Computed values

At the DFT (r2SCAN) level, rhombohedral YAg2Zn9 in R-3m, No. 166 shows a states at the Fermi level of 0.20 per eV per atom.

At the DFT (r2SCAN) level, tetragonal Cu3CoS4 in I-42m, No. 121 shows a calculated band gap of 0.00 eV.

According to DFT (r2SCAN), Ti6Co5Rh in Immm has a log moment slope with log volume of 2.00 and a hydrostatic bulk modulus of 168 GPa.

At the r2SCAN+rVV10 level, monoclinic Tl2NpI4Br2 in C2/m, No. 12 shows a net moment of 0.00 μB per atom.

According to hybrid DFT (HSE06), monoclinic AgHfO(AsO4) in C2/c, No. 15 has a calculated least direct gap of 3.71 eV, a calculated band gap with spin-orbit coupling of 3.67 eV and a calculated least direct gap with spin-orbit coupling of 3.67 eV.

According to DFT (r2SCAN), cubic TiCrTc2 in Fm-3m, No. 225 has a shear modulus of 122 GPa and a Young's modulus of 316 GPa.

At the DFT-PBEsol level, orthorhombic Sr2ZnO3 in Immm, No. 71 (remark: doubtful) shows a mean electronic relative permittivity of 4.529 and a long-wavelength refractive index (mean over directions) of 2.128.

At the DFT (r2SCAN) level, rock-salt SnAs in Fm-3m shows a plasma frequency of 8.83 eV, a rms Fermi velocity of 15.2 ×10⁵ m/s and a resistivity times mean free path of 9.62 ×10⁻¹⁶ Ω m².

According to DFT (r2SCAN), hexagonal GaSi3N5 in P-6, No. 174 has a net moment of 0.00 μB per atom.

At the r2SCAN+U level, tetragonal Sr3Cr2O6 in I4/mmm, No. 139 shows a mean phonon frequency (Sr) of 144 cm-1, a mean phonon frequency (Cr) of 309 cm-1 and a mean phonon frequency (O) of 375 cm-1.

According to PBEsol, with HSE06's band energies, monoclinic Ba2P7Br in P2_1/m, No. 11 has a momentum relaxation time of holes of 4 fs, a hole mobility from full matrix elements, along the best axis of 30 cm²/(V s), a size of the Seebeck coefficient with 10¹⁸ holes per cm³, by that model of 530 μV/K, a holes' density-of-states mass on HSE06's bands of 1.71 mₑ, a weighted electron mobility, the mobility times the density-of-states mass to the power 3/2 of 24 cm²/(V s) and a weighted hole mobility, the mobility times the density-of-states mass to the power 3/2 of 26 cm²/(V s).

At the DFT (r2SCAN) level, orthorhombic MgCd3O4 in Cmmm, No. 65 shows a highest polar longitudinal frequency of 533 cm-1.

According to DFT (r2SCAN), monoclinic NaY(SO4)2 in P2_1/m, No. 11 has a rms displacement at 298 K (Na, a) of 0.142 Å, a rms displacement at 298 K (Na, b) of 0.102 Å, a rms displacement at 298 K (Na, c) of 0.176 Å, a rms displacement at 298 K (Y, a) of 0.085 Å, a rms displacement at 298 K (Y, b) of 0.079 Å and a rms displacement at 298 K (Y, c) of 0.091 Å.

At the r2SCAN+rVV10 shifted to the HSE06 gap level, monoclinic FrAgCu2Se2 in C2/m, No. 12 shows a calculated onset above band gap of 0.03 eV, an onset of direct absorption at 10 per μm of 3.00 eV, a direct absorption at 589 nm of 0.00 per μm and an efficiency of an ideal solar cell 0.5 μm thick by direct absorption of 9.4 %.

According to r2SCAN+rVV10, monoclinic SrAgBiS3 in P2_1/m, No. 11 has a field gradient Vzz (Bi) of -11.5 ×10²¹ V/m², a field gradient's asymmetry (Bi) of 0.13, a quadrupole coupling size (Bi) of 118 MHz and a highest NQR line (Bi) of 19.6 MHz.

At the r2SCAN + spin-orbit coupling level, orthorhombic Ba2CdAs2 in Cmc2_1, No. 36 (remark: The undoped crystal's own electrons and holes change the coefficient by 10 μV/K or more up to 10¹⁸ per cm³ at 900 K, and the second set's often at heavier doping and lower temperature too. Those values hang on the gap, and on giving electrons and holes the same relaxation time. r2SCAN usually makes a gap too narrow. HSE06 gives these bands a gap of 1.03 eV) shows a undoped conductivity over relaxation time (600 K) of 0.0013 ×10¹⁸ per Ω m s and a undoped conductivity over relaxation time (900 K) of 0.031 ×10¹⁸ per Ω m s.